Within r2SCAN, SSi3Th4 (I4/mmm, no. 139) is found to have an avg. Bader vol. (Th) of 24.3 Å^3, an avg. Bader vol. (Si) of 30.2 Å^3 and an avg. Bader vol. (S) of 26.3 Å^3.